First-principles data

## orthorhombic AlRhZr₂ (Amm2)
DFT-r2SCAN results
mean Bader effective charge Q_B of Zr: 1.32 e
mean Bader effective charge Q_B of Rh: -2.15 e
mean Bader effective charge Q_B of Al: -0.50 e

## orthorhombic O₄SbSc (Cmmm), mobile electrons
HSE06 + SOC results
thermoelectric power at 600 K and a carrier density of 1e+18 cm⁻³: -458 μV/K
thermoelectric power at 600 K and a carrier density of 1e+19 cm⁻³: -264 μV/K
thermoelectric power at 600 K and a carrier density of 1e+20 cm⁻³: -102 μV/K

## trigonal Co₅Fe (P3̄m1)
DFT-HSE06 results
theoretical band gap E_g: 0.00 eV

## inverse spinel Fe₂O₄Ti (Imma)
r²SCANh results
magnetic moment per atom: 0.00 μB/atom
measured: Fe2O4Ti (ulvöspinel, Fd-3m): saturation moment per atom 0.029 μB (in a saturating field, approximate; weak net moment of a nominal antiferromagnet)

## β-Cd₃O₆Te
DFT-r2SCAN results
volume: 13.5 Å3/atom

## CrB-type GaLa
DFT-r2SCAN results
number of electrons in occupied 4p states per Ga atom: 2.2
gallium 4p band centre (filled states only, Fermi level at zero): -1.52 eV

## Ca5Ge2N6 (C2/c)
r²SCAN shifted to the HSE06 gap results
energy at which direct absorption first reaches 1 per micrometre: 3.58 eV
theoretical absorption edge offset above E_g: 0.39 eV
energy at which direct absorption first reaches 10 per micrometre: 4.00 eV
direct absorption coefficient at 589 nm: 0.00 per μm
ideal solar cell efficiency for a 0.5 μm thick absorber with direct absorption only: 1.1 %

## film of Ta₂Te₃(201̄) (C2/m) on Bi(011̄5) (R3̄m)
r²SCAN+rVV10 results
work of separation: 0.345 J/m^2
shortest interatomic distance across the interface: 3.48 Å
contact potential difference (CPD): 0.768 eV

## orthorhombic AlPtRuSc (Pmmm)
DFT-r2SCAN results
EFG V_zz (Sc): 0.83 ×10²¹ V/m²
asymmetry parameter of the electric field gradient at Sc: 0.47
Sc NQCC (absolute value): 4.41 MHz
position of the highest-frequency peak in the scandium NQR spectrum: 0.923 MHz
EFG V_zz (Ru): 5.48 ×10²¹ V/m²
asymmetry parameter of the electric field gradient at Ru: 0.88

## tetragonal N₂ScV (I4₁/amd)
DFT-r2SCAN results
volume: 10.1 Å3/atom

## monoclinic Br₄HfI₂Tl₂ (C2/m)
r²SCAN+rVV10 results
splitting of the top two valence bands: 0.10 eV

## Fm-3m NaCl(100) on Fm-3m CaF2(110), fit 2
r²SCAN+rVV10 with HSE06 band edges results
valence band offset ΔE_v (positive if lower in CaF₂): 1.77 eV
conduction band offset ΔE_c (positive if lower in CaF₂): -1.04 eV

## tetragonal AuCa₂Sb (P4/mmm)
r²SCAN+rVV10 results
Re ε_r at 633 nm wavelength: -7.6
imaginary part of the relative permittivity at 633 nm: 18

## tetragonal Cu₂Na₄S₃ (I4₁/a)
DFT-r2SCAN results
mean Bader effective charge Q_B of Na: 0.85 e
mean Bader effective charge Q_B of Cu: 0.25 e
mean Bader effective charge Q_B of S: -1.30 e

## rhombohedral Cl₆Na₃Yb (R3)
r²SCAN+rVV10 results
ΔE_hull: 0.0 meV atom⁻¹
crystal binding energy relative to isolated atoms: 3.61 eV/atom
mass per unit volume: 3.02 g/cm^3
energy of formation including the spin-orbit interaction: -2.266 eV/atom

## monoclinic SSe₂Y₆ (P2₁/c), (104̄) facet
DFT-r2SCAN results
surface energy γ: 0.83 J/m^2